crystal	space group	theory	result
fluorite-type CoSi$_2$	-	GGA-PBE	conventional cell volume 153.8 Å³; number of atoms in the cell 12
C$_{18}$H$_{13}$AuFP	P$\bar{1}$	r2SCAN+rVV10	cell volume 716.7 Å³; number of atoms in the cell 68
Bi$_3$PSn$_2$Zn$_2$	C2	GGA-PBEsol	conventional cell volume (Z = 2) 490.1 Å³
KLiHgAs	R3m	MACE-MPA-0 (machine-learned potential)	cell volume V (hexagonal axes, 12 atoms) 345.4 Å³
O$_2$SnV	R$\bar{3}$m	HSE	unit cell volume (hexagonal axes, 12 atoms) 162.8 Å³
ordered Mg$_{0.25}$Cd$_{0.25}$Zn$_{0.5}$	I$\bar{4}$m2	SOGGA11	cell volume V 156.0 Å³; number of atoms in the cell 8
Cs2CuAsBr6	P4/mmm	PET-OMat-S (machine-learned potential)	volume of the conventional unit cell 323.0 Å³; number of atoms in the cell 10
BrClTl$_2$	P4/mmm	GGA-PBE	unit cell volume 125.6 Å³; number of formula units Z 1